Computed values

Calculations on Cr3FeO6 (space group R3, #146) with r2SCAN+U yield a shear modulus of 115 GPa and a Young's modulus of 295 GPa.
Calculations on Br4C2S2 (space group P2_1/c, #14) (constrained to the C2Cl4S2 lattice) with G0W0+BSE yield a binding energy of the lowest direct exciton of 0.921 eV and a refractive index at 589 nm with excitons of 2.305.
With r2SCAN+rVV10, we obtain for the nickel disilicide (111) [Fm-3m]/InGaO3(0001) [P6_3/mmc] interface (remark: this method failed a lab check: work of separation) a work of separation of 1.71 J/m².
With DFT-r2SCAN, we obtain for MoPd3 (space group I4/mmm, #139) a mean interband ε2 from 800 to 2500 nm of 42.
Calculations on AsCs2LiO4 (space group Cmc2_1, #36) with DFT-r2SCAN yield a mean electron mass of 0.45 electron masses.
Calculations on Ba2PuS6U (space group P2_1/c, #14) with r2SCAN+rVV10 yield a nearest neighbours (U–S) of 2.61 Å, a nearest neighbours (Pu–S) of 2.73 Å and a nearest neighbours (Ba–S) of 3.15 Å.
Calculations on La3YGa4O12 (space group R3c) with DFT-r2SCAN yield a static permittivity of 29.8.
With DFT-HSE06, we obtain for Al4GaN5 (space group Immm, #71) (remark: without LO-TO splitting) a top optical phonon of 810 cm⁻¹.
With DFT-r2SCAN, we obtain for Mn2Al3 (space group I4/mmm) a bulk modulus of 109 GPa.
Calculations on Ba6F34Mg11 (space group P-1, #2) (calculated at 300 K) with DFT-r2SCAN yield a lattice thermal conductivity of 1.8 W/(m K), an isotopically pure lattice thermal conductivity of 1.8 W/(m K), a lattice thermal conductivity in 100 nm grains of 1.5 W/(m K), a lattice thermal diffusivity of 0.67 mm²/s, an isochoric heat capacity of 2.66 MJ/(m³ K) and a heat capacity weighted anharmonic linewidth percent of frequency of 3.4.
Calculations on AlO8TaW2 (space group P2/c, #13) with r2SCAN+U yield a quadrupole coupling size (Ta) of 603 MHz, a highest NQR line (Ta) of 124 MHz, a field gradient Vzz (W) of 17.6 ×10²¹ V/m² and a field gradient's asymmetry (W) of 0.78.
With DFT-HSE06, we obtain for the H_i-V_O associate in tetragonal tin monoxide (remark: the atom fills the vacancy) a net spin moment (charge +1) of 0 μB.